Computed values

formula, symmetry, case, method, result
NiCr5Nb6, Immm, under uniaxial strain of -2.4% in the [001] direction, DFT (r2SCAN), lattice constant a 4.438 Å; lattice constant b 6.187 Å; lattice constant c 12.73 Å; density 8.325 g/cm³; mean distance to the nearest neighbour 2.614 Å; shortest distance from Ni to its first shell of neighbours 2.657 Å
Ti2CuSi4, Cmcm, -, DFT (r2SCAN), interband ε2 (0.5 eV) 49; interband ε2 (0.75 eV) 48; interband ε2 (1 eV) 30; interband ε2 (1.25 eV) 27; interband ε2 (1.5 eV) 27; interband ε2 (2 eV) 24